First-principles data

MgZnO2 (space group Pmc21) was studied in DFT-r2SCAN, where its strongest Raman line equals 99 cm-1, its strongest Raman line percent of area equals 18, its strongest Raman line efficiency equals 9.6 ×10⁻⁹ per cm per sr, its total Raman efficiency equals 52 ×10⁻⁹ per cm per sr and its mean electronic permittivity equals 3.39.
Within DFT-r2SCAN, Li3N (space group P6/mmm) is found to have a strongest Raman line of 630 cm-1, a strongest Raman line percent of area of 100, a strongest Raman line efficiency of 44 ×10⁻⁹ per cm per sr, a total Raman efficiency of 44 ×10⁻⁹ per cm per sr and a mean electronic permittivity of 5.12.
CsNb(PO₄)₂ (space group C2/m) was studied in DFT-r2SCAN, where its strongest Raman line equals 1281 cm-1, its strongest Raman line percent of area equals 27, its strongest Raman line efficiency equals 190 ×10⁻⁹ per cm per sr, its total Raman efficiency equals 700 ×10⁻⁹ per cm per sr and its mean electronic permittivity equals 2.98.
Within r²SCAN+rVV10 and r²SCAN, Ag₂WSe₄ (space group I4̄2m) is found to have a strongest Raman line of 264 cm-1, a strongest Raman line percent of area of 42, a strongest Raman line efficiency of 5900 ×10⁻⁹ per cm per sr, a total Raman efficiency of 14000 ×10⁻⁹ per cm per sr and a mean electronic permittivity of 6.93.
Within DFT-r2SCAN, rutile tin dioxide is found to have a strongest Raman line of 625 cm-1, a strongest Raman line percent of area of 74, a strongest Raman line efficiency of 46 ×10⁻⁹ per cm per sr, a total Raman efficiency of 63 ×10⁻⁹ per cm per sr and a mean electronic permittivity of 4.12. As measured, SnO2 (P42/mnm) has an electronic permittivity of 4.1 (approximate value).
GaNbO₄ (gallium niobate) (space group Pnc2) was studied in DFT-r2SCAN, where its strongest Raman line equals 451 cm-1, its strongest Raman line percent of area equals 25, its strongest Raman line efficiency equals 290 ×10⁻⁹ per cm per sr, its total Raman efficiency equals 1200 ×10⁻⁹ per cm per sr and its mean electronic permittivity equals 5.06.
CuBS₂ (space group P2₁) was studied in DFT-r2SCAN, where its strongest Raman line equals 894 cm-1, its strongest Raman line percent of area equals 37, its strongest Raman line efficiency equals 5400 ×10⁻⁹ per cm per sr, its total Raman efficiency equals 15000 ×10⁻⁹ per cm per sr and its mean electronic permittivity equals 8.20.
In₄AsP₃ (space group P4̄3m) was studied in r²SCAN+rVV10 and r²SCAN, where its strongest Raman line equals 301 cm-1, its strongest Raman line percent of area equals 53, its strongest Raman line efficiency equals 1300 ×10⁻⁹ per cm per sr, its total Raman efficiency equals 2500 ×10⁻⁹ per cm per sr and its mean electronic permittivity equals 10.25.
Within DFT-r2SCAN, Mg₂(SeO₃)F₂ (space group Pnma) is found to have a strongest Raman line of 854 cm-1, a strongest Raman line percent of area of 45, a strongest Raman line efficiency of 130 ×10⁻⁹ per cm per sr, a total Raman efficiency of 280 ×10⁻⁹ per cm per sr and a mean electronic permittivity of 2.68.
Ca2GaAlO5 (space group Ima2) was studied in DFT-r2SCAN, where its strongest Raman line equals 713 cm-1, its strongest Raman line percent of area equals 48, its strongest Raman line efficiency equals 82 ×10⁻⁹ per cm per sr, its total Raman efficiency equals 170 ×10⁻⁹ per cm per sr and its mean electronic permittivity equals 3.42.
Rb₂TeSe₂ (space group Cmc2₁) was studied in r²SCAN+rVV10 and r²SCAN, where its strongest Raman line equals 195 cm-1, its strongest Raman line percent of area equals 34, its strongest Raman line efficiency equals 53000 ×10⁻⁹ per cm per sr, its total Raman efficiency equals 160000 ×10⁻⁹ per cm per sr and its mean electronic permittivity equals 6.40.